Calculated properties

| Crystal | Symmetry | Functional | Permittivity at 633 nm (ε1) | Permittivity at 633 nm (ε2) |
|---|---|---|---|---|
| CaAu$_{2}$Ga$_{2}$ | No. 139 | DFT-r2SCAN | -17 | 17 |